With r2SCAN, we obtain for RbLiZnS$_2$ [I$\bar{4}$m2, no. 119] a main component V$_{zz}$ of the EFG tensor at Rb of -1.28 ×10²¹ V/m², an EFG asymmetry parameter η at the Rb site of 0.00, a magnitude of e²qQ/h at the Rb site of 4.14 MHz, a highest zero-field quadrupole resonance frequency of the Rb nuclei of 2.07 MHz, a main component V$_{zz}$ of the EFG tensor at Li of -0.034 ×10²¹ V/m² and an EFG asymmetry parameter η at the Li site of 0.00.